| Compound | Symmetry | Theory | Result |
|---|---|---|---|
| HgAlGaSe2Te2 | C2 | r²SCAN | cell volume (14 atoms) 414.6 Å³; volume per atom 29.61 Å³ |
| Nb2BP | P63/mmc | r²SCAN | unit cell volume (Z = 2) 113.4 Å³ |
| TaSi | Immm | r²SCAN | conventional cell volume (8 atoms) 130.9 Å³ |
| RhSn4 | I41/acd | r²SCAN | cell volume V (Z = 8) 932.8 Å³ |
| TiNbC2 | R-3m | PET-MAD-S 1.6 (machine-learned potential) | cell volume V (hexagonal axes) 128.7 Å³; number of formula units Z 3 |
| SrPb5Se6 | C2/m | PET-OMat-S (machine-learned potential) | conventional cell volume 726.4 Å³; number of atoms in the cell 24 |
| ScAg2O4 | I41/a | GGA-PBEsol | cell volume V (Z = 4) 317.6 Å³; volume per atom 11.34 Å³ |
| LaAl2Sb | P4/mmm | HSE | unit cell volume (Z = 1) 95.61 Å³ |
| ZnAl2S4 | Cc | r²SCAN | volume of the unit cell 619.1 Å³; number of formula units Z 4 |
| Rh4Pt3 | Imm2 | r²SCAN | unit cell volume 201.6 Å³; number of atoms in the cell 14 |
| AgAu2BiO | P21/c | r2SCAN+rVV10 | unit cell volume 1098 Å³; number of atoms in the cell 60 |
| Y2Sc3In2N7 | R3m | r2SCAN+D3(BJ) | cell volume (hexagonal axes) 525.4 Å³; number of atoms in the cell 42 |
| Sc2Co3Ir | R-3m | MACE-MPA-0 (machine-learned potential) | unit cell volume (hexagonal axes, Z = 3) 260.2 Å³ |
| Ge3Si3N8 | R3 | GGA-PBEsol | cell volume V (hexagonal axes) 437.9 Å³; number of formula units Z 3 |
| Ru2Si | P-62m | r²SCAN | unit cell volume (Z = 3) 120.4 Å³ |
| TiAs2S6 | R3 | PET-OMAD-S+D3(BJ) (machine-learned potential) | conventional cell volume (hexagonal axes) 568.0 Å³; number of atoms in the cell 27; volume per atom 21.04 Å³ |